Simulation summary

Within DFT (PBEsol), the Ni-Mn-Hg compound Ni₂MnHg in #225 (remark: another spin order may be lower) is found to have a total spin moment of 4.44 μB/formula unit. the Fe-Pt-Au compound Fe₂PtAu in #123 was studied in r2SCAN meta-GGA, where its total spin moment equals 6.63 μB/formula unit. FeCo3Ni in Pmm2 was studied in r2SCAN meta-GGA (remark: not the ground state; doubtful: the cells may be in different spin or electronic states, so their differences needn't come from the stated change), where its total spin moment equals 3.09 μB/formula unit. Within r2SCAN meta-GGA, the Ti-Nb-Mo compound TiNb₁₄Mo in #65 is found to have a total spin moment of 0.00 μB/formula unit. Within r2SCAN meta-GGA, Ca2InIrO6 in P21/c is found to have a total spin moment of 0.00 μB/formula unit. Within r2SCAN meta-GGA, the Ti-Ag-Au compound TiAgAu in #107 (remark: another spin order may be lower) is found to have a total spin moment of 0.67 μB/formula unit. Within r²SCAN+rVV10, Pr3UN4 in P2/c (remark: 4f moments left out) is found to have a total spin moment of 0.00 μB/formula unit. trirutile Ta₂VO₆ was studied in r2SCAN meta-GGA (remark: not the ground state), where its total spin moment equals 3.00 μB/formula unit.